Calculations on LaCuBN [P4/nmm] with DFT-PBEsol yield a unit cell volume of 105.8 Å³ and a number of atoms in the cell of 8.
Calculations on Pb2MgSnSe4 [P2/m] with HISS yield a volume of the unit cell (Z = 1) of 212.1 Å³ and a volume per atom of 26.51 Å³.
Calculations on alpha-Al2O3 [R-3c] with DFT-PBEsol yield a unit cell volume (hexagonal axes) of 256.8 Å³, a number of atoms in the cell of 30 and a volume per atom of 8.560 Å³.
With vdW-DF-cx, we obtain for KNb3O8 [Cmcm] a cell volume (Z = 4) of 726.2 Å³ and a volume per atom of 15.13 Å³.
Calculations on Tl3CeBi2Se6 [C2/m] with r2SCAN+rVV10 yield a unit-cell volume of 720.0 Å³ and a number of formula units Z of 2.
Calculations on CuAl2O4 [Fd-3m] with B3LYP yield a cell volume of 538.7 Å³, a number of formula units Z of 8 and a volume per atom of 9.620 Å³.
With DFT-r2SCAN, we obtain for BaBS3 [P1] a unit-cell volume of 257.8 Å³, a number of atoms in the cell of 10 and a volume per atom of 25.78 Å³.
Calculations on PbSn2S2Se [Cmc21] with DFT-PBEsol yield a cell volume of 623.9 Å³, a number of atoms in the cell of 24 and a volume per atom of 26.00 Å³.
Calculations on B2Br3I3 [Pm] with MACE-MPA-0+D3(BJ) (machine-learned potential) yield a cell volume V of 296.5 Å³ and a number of formula units Z of 1.
Calculations on Mg2Pt9Au [P4/mmm] with MS-B86bl yield a cell volume of 181.0 Å³ and a number of formula units Z of 1.
With DFT-PBEsol, we obtain for gamma′-Ni3Al [Pm-3m] a conventional cell volume (4 atoms) of 43.59 Å³.
With rev-vdW-DF2, we obtain for ReSTe [R3m] a unit-cell volume (hexagonal axes) of 185.9 Å³ and a number of formula units Z of 3.
With DFT-r2SCAN, we obtain for TcFe3Ga2 [Cmmm] a cell volume V of 157.2 Å³ and a number of atoms in the cell of 12.
With AM05, we obtain for Cd4PbS5 [I4/mmm] a cell volume (Z = 2) of 422.1 Å³ and a volume per atom of 21.10 Å³.
Calculations on ScTi2Sb [Cmcm] with DFT-r2SCAN yield a unit-cell volume (Z = 4) of 323.4 Å³.
Calculations on Ba2CuO3 [Immm] with DFT-r2SCAN yield a volume of the unit cell of 204.2 Å³ and a number of atoms in the cell of 12.
With r2SCAN+rVV10, we obtain for Ti5Ru4Al [P4/mmm] a volume of the conventional unit cell (10 atoms) of 145.9 Å³.
Calculations on AlSiSb [P-3m1] with DFT-PBEsol yield a unit cell volume of 157.1 Å³, a number of atoms in the cell of 6 and a volume per atom of 26.19 Å³.
With r2SCAN+rVV10, we obtain for SnSi2O6 [C2/c] a conventional cell volume of 431.6 Å³ and a number of atoms in the cell of 36.
Calculations on La3YAg4O4 [I4mm] with DFT-r2SCAN yield a cell volume (24 atoms) of 493.0 Å³.
Calculations on LaLuO3 [R3c] with DFT-r2SCAN yield a volume of the unit cell (hexagonal axes) of 450.0 Å³ and a number of formula units Z of 6.
Calculations on Hf3WPd4Si4 [Pm] with DFT-r2SCAN yield a volume of the unit cell of 186.1 Å³, a number of formula units Z of 1 and a volume per atom of 15.51 Å³.
With r2SCAN+rVV10, we obtain for Fr3TlAs2 [Ibam] a volume of the unit cell of 1019 Å³ and a number of atoms in the cell of 24.
Calculations on CsNbWO6 [P41] with BEEF-vdW yield a unit cell volume of 592.9 Å³ and a number of atoms in the cell of 36.
With DFT-r2SCAN, we obtain for Ag3AlF6 [P21/c] a cell volume (Z = 2) of 264.6 Å³ and a volume per atom of 13.23 Å³.
Calculations on Sr2Pd4ZnGe3 [P-4m2] with DFT-HSE06 yield a unit cell volume (Z = 1) of 198.0 Å³ and a volume per atom of 19.80 Å³.
With r2SCAN+rVV10, we obtain for RhPoCl [C2/m] a unit cell volume (Z = 4) of 290.2 Å³.
Calculations on La2NiSb [Pnma] with SevenNet-0 (machine-learned potential) yield a volume of the unit cell of 442.6 Å³ and a number of formula units Z of 4.
With DFT-r2SCAN, we obtain for RbKNaAlH2F4 [P42/mmc] a unit cell volume (Z = 2) of 273.2 Å³ and a volume per atom of 13.66 Å³.
Calculations on Ag2WS4 [I-42m] with BEEF-vdW (remark: doubtful: it relaxed to a cell whose proportions differ from the given one's by over 8%) yield a volume of the unit cell (Z = 2) of 393.3 Å³.
Calculations on In2AlGaO6 [R3] with MACE-MPA-0 (machine-learned potential) yield a unit-cell volume (hexagonal axes) of 329.8 Å³ and a number of formula units Z of 3.
Calculations on TiSn3S6Se2 [R-3m] with r2SCAN+rVV10 yield a unit-cell volume (hexagonal axes, Z = 3) of 840.0 Å³.